Calculated properties

compound  space group  method  result
Ca₂SeTe  P-6m2, no. 187  DFT (PBEsol)  unit cell volume 139.6 Å³; number of atoms in the cell 4
Mg₂SbAs₃  Cmc2₁, no. 36  r2SCAN meta-GGA  cell volume (24 atoms) 661.8 Å³; volume per atom 27.58 Å³
AlTi₂N  R-3m, no. 166  HSE06 hybrid DFT  cell volume (hexagonal axes) 156.2 Å³; number of formula units Z 3
B2 HfRh  -  rSCAN  volume of the conventional unit cell (Z = 1) 34.18 Å³; volume per atom 17.09 Å³
In₄NP₂As  Cm, no. 8  MACE-MPA-0 (machine-learned potential)  volume of the conventional unit cell (16 atoms) 383.1 Å³; volume per atom 23.94 Å³
Bi₂TiHf₃P₂  P3m1, no. 156  DFT (PBEsol)  volume of the unit cell 160.9 Å³; number of atoms in the cell 8
Ga₄InAu₃Ca₂  P-4m2, no. 115  r2SCAN meta-GGA  unit cell volume 207.7 Å³; number of formula units Z 1; volume per atom 20.77 Å³
HfZrSr₂O₆  P4mm, no. 99  DFT (PBE)  cell volume V 144.1 Å³; number of formula units Z 1
GaInI₄  Pnna, no. 52  r2SCAN+rVV10  unit-cell volume (24 atoms) 958.3 Å³
ZrHfO₄  I-4m2, no. 119  DFT (PBE)  unit cell volume 173.4 Å³; number of atoms in the cell 12; volume per atom 14.45 Å³
FeCuCsF₆  C2/m, no. 12  r2SCAN+U  unit cell volume 563.0 Å³; number of atoms in the cell 36
NbTa₄VC₆  P-3m1, no. 164  HISS  unit-cell volume (12 atoms) 126.6 Å³
SnCdLi₂Te₄  I-42m, no. 121  DFT (PBEsol)  volume of the unit cell (16 atoms) 510.2 Å³
ZrZnIn  P63/mmc  r2SCAN meta-GGA  cell volume 116.6 Å³; number of formula units Z 2
Rb₃BAs₂  C2/c, no. 15  r2SCAN meta-GGA  cell volume V 837.1 Å³; number of atoms in the cell 24
PbMgO₂  P4mm, no. 99  vdW-DF-C09  volume of the unit cell (Z = 3) 203.0 Å³; volume per atom 16.92 Å³